{"compound": "intermetallic TiCoCu2", "space_group": "Pmmm, #47", "method": "DFT-PBEsol", "total spin moment [μB/formula unit]": 0.45}
{"compound": "intermetallic ZrMn6GaSn5", "space_group": "P-6m2, #187", "method": "DFT-r2SCAN", "total spin moment [μB/formula unit]": 0.00}